Q: What does HSE give for BiZrO₄ (space group #2)?
A: The unit cell volume (Z = 4) is 316.6 Å³.

Task: estimate the GGA-PBEsol result for RuPt (space group #59).
Answer: volume of the conventional unit cell 56.63 Å³, number of atoms in the cell 4 and volume per atom 14.16 Å³

Task: estimate the r2SCAN+rVV10 result for Y₄HgSe₂ (space group #63).
Answer: cell volume V (28 atoms) 737.8 Å³

Q: What does r²SCAN give for Zr₂PbC MAX phase?
A: The volume of the conventional unit cell (8 atoms) is 149.4 Å³ and the volume per atom is 18.67 Å³.

Q: What does GGA-PBE give for Mo₃Co₃B (space group #227)?
A: The cell volume V is 1376 Å³ and the number of atoms in the cell is 112.

Task: estimate the r²SCAN result for ThRu₃B₂ (space group #191).
Answer: unit cell volume 81.00 Å³, number of atoms in the cell 6 and volume per atom 13.50 Å³

Q: What does GGA-PBE give for Ir₂NiRhAl₈ (space group #21)?
A: The unit-cell volume is 379.8 Å³, the number of formula units Z is 2 and the volume per atom is 15.82 Å³.

Task: estimate the r²SCAN result for Nb₄WSi₃ (space group #140).
Answer: cell volume 500.2 Å³ and number of formula units Z 4

Task: estimate the r²SCAN result for LiMgPdBi (space group F-43m).
Answer: conventional cell volume (Z = 4) 296.6 Å³ and volume per atom 18.54 Å³

Q: What does r²SCAN give for PrEr3S6 (space group P21/m)?
A: The conventional cell volume is 465.6 Å³ and the number of formula units Z is 2.

Q: What does MACE-MPA-0 (machine-learned potential) give for CdZnSSe (space group #160)?
A: The cell volume (hexagonal axes) is 298.1 Å³ and the number of formula units Z is 3.

Q: What does Stillinger-Weber (force field) give for Cd5Zn5S2Te8 (space group Cm)?
A: The volume of the conventional unit cell is 1165 Å³, the number of formula units Z is 2 and the volume per atom is 29.12 Å³.

Q: What does r²SCAN give for Pb₅CdSe₃Te₃ (space group #156)?
A: The unit cell volume is 370.1 Å³ and the number of formula units Z is 1.

Q: What does PET-OMat-S (machine-learned potential) give for zinc oxide (space group #136)?
A: The unit cell volume is 103.9 Å³, the number of formula units Z is 4 and the volume per atom is 12.98 Å³.

Q: What does r2SCAN0 give for CsLiCl2 (space group P4/nmm)?
A: The unit-cell volume (8 atoms) is 226.3 Å³ and the volume per atom is 28.29 Å³.

Task: estimate the r2SCAN+rVV10+SOC result for SrPb₄SeS₄ (space group #44).
Answer: volume of the conventional unit cell 538.1 Å³ and number of formula units Z 2

Q: What does r2SCAN+rVV10 give for marcasite-type osmium ditelluride?
A: The volume of the unit cell (Z = 2) is 137.9 Å³.

Task: estimate the PET-OMAD-S (machine-learned potential) result for B2 AuZn (space group Pm-3m).
Answer: unit cell volume 30.53 Å³ and number of atoms in the cell 2

Q: What does HSE give for Cs₂KMnF₆ (space group #225)?
A: The unit cell volume (Z = 4) is 758.8 Å³ and the volume per atom is 18.97 Å³.

Q: What does r2SCAN+rVV10 give for Cs2NaAcCl6 (space group Fm-3m)?
A: The unit cell volume is 1352 Å³, the number of atoms in the cell is 40 and the volume per atom is 33.80 Å³.

Q: What does HSE give for ZnSc₂O₄ spinel?
A: The cell volume V (Z = 8) is 666.4 Å³.

Q: What does EAM (force field) give for TiAu₉ (space group #12)?
A: The volume of the unit cell is 343.9 Å³ and the number of atoms in the cell is 20.

Task: estimate the r²SCAN result for Sc₂Hf₅Ta₃C₁₀ (space group #166).
Answer: unit cell volume (hexagonal axes, Z = 3) 721.2 Å³

Q: What does DFT-LDA give for BaNb2O6 (space group C2/m)?
A: The volume of the conventional unit cell (Z = 2) is 274.9 Å³.

Task: estimate the r²SCAN result for Zr2Ge2TeSe (space group P4mm).
Answer: conventional cell volume 128.2 Å³ and number of formula units Z 1

Task: estimate the GGA-PBEsol result for Fe₂Co₅Cu₃ (space group #156).
Answer: unit cell volume (10 atoms) 107.7 Å³ and volume per atom 10.77 Å³

Task: estimate the r²SCAN result for ordered Ti₃In₀.₇₅Al₀.₂₅ (space group #123).
Answer: unit-cell volume (16 atoms) 292.3 Å³

Task: estimate the PBE+D3 result for LiAg2Sb (space group Fm-3m).
Answer: unit cell volume (16 atoms) 299.9 Å³

Task: estimate the r²SCAN result for Y₆P₅F (space group #12).
Answer: cell volume (24 atoms) 528.2 Å³

Task: estimate the r²SCAN result for Yb₃Cu₄Si₄ (space group #71).
Answer: volume of the unit cell 362.3 Å³ and number of formula units Z 2

Q: What does HSE give for Ba₂SrRuO₆ (space group #87) (remark: not the ground state)?
A: The unit cell volume is 307.7 Å³ and the number of formula units Z is 2.

Task: estimate the GGA-PBEsol result for CuAgCdSiSe₂Te₂ (space group #5).
Answer: unit cell volume (16 atoms) 417.3 Å³